Computed values

According to r2SCAN, LiPaAsN [P4/nmm] has a mh (∥ ab) of 0.26 m₀ and a hole effective mass along [001] of 0.60 m₀.
According to r2SCAN, trigonal Ag₂Mn₂TiSe₆ [P3̄1m] (remark: doubtful: it includes the strain energy of another functional's geometry) has an E_f of -0.67 eV per atom.